Simulation summary

According to DFT-PBEsol, Cr7C5 (Pnma) has a cell volume (Z = 4) of 406.6 Å³.
According to DFT-PBEsol, AlInGa2Sb4 (Cm) has a cell volume V (32 atoms) of 967.4 Å³.